First-principles data

* orthorhombic Al6 Ru5 Zn1 (Immm): DFT (r2SCAN) volume of the unit cell (Z = 2) 321.4 Å³
* orthorhombic Ge1 Si1 (Pmma): PET-OMAD-S (machine-learned potential) cell volume 84.95 Å³, number of formula units Z 2, volume per atom 21.24 Å³
* GdBiSb4 (P21/m): DFT (r2SCAN) unit cell volume (12 atoms) 374.9 Å³, volume per atom 31.24 Å³
* Ir6Al2B (Fm-3m): DFT-PBEsol unit-cell volume (36 atoms) 483.3 Å³